First-principles data

Q: What does DFT-LDA give for RbBr in R3m?
A: The volume of the conventional unit cell (hexagonal axes) is 447.5 Å³, the number of formula units Z is 6 and the volume per atom is 37.29 Å³.

Q: What does r2SCAN+U give for MoNaF6 in C2/m?
A: The volume of the unit cell (Z = 2) is 265.1 Å³.

Task: estimate the GGA-PBEsol result for SnMg2SiN4 in Aem2.
Answer: volume of the unit cell 392.2 Å³ and number of formula units Z 4

Task: estimate the r²SCAN result for Sc3FeC4 in Immm.
Answer: unit cell volume (Z = 2) 179.8 Å³

Q: What does PET-OMAD-S (machine-learned potential) give for PtMg2Si in P63/mmc?
A: The volume of the conventional unit cell is 133.8 Å³, the number of formula units Z is 2 and the volume per atom is 16.72 Å³.

Task: estimate the r2SCAN+rVV10 result for Ga3RbI4 in Cmmm.
Answer: cell volume (Z = 2) 609.8 Å³

Task: estimate the r²SCAN result for TiMg6O8 in Fm-3m.
Answer: conventional cell volume 598.2 Å³ and number of atoms in the cell 60

Q: What does r2SCAN+D3(BJ)-ATM give for IrRbK2H6 in Fm-3m?
A: The conventional cell volume is 600.5 Å³ and the number of formula units Z is 4.

Task: estimate the PET-OMAD-S (machine-learned potential) result for W2AlTa in Fm-3m.
Answer: volume of the conventional unit cell 253.7 Å³ and number of atoms in the cell 16

Q: What does r²SCAN give for UCe2S3 in P-3m1?
A: The volume of the unit cell (Z = 1) is 141.2 Å³.

Q: What does PET-OMAD-S (machine-learned potential) give for CdNi3O7 in R-3?
A: The unit cell volume (hexagonal axes, 66 atoms) is 736.9 Å³.

Task: estimate the GGA-PBEsol result for Ge5Sn3 in R3m.
Answer: unit-cell volume (hexagonal axes) 653.2 Å³ and number of atoms in the cell 24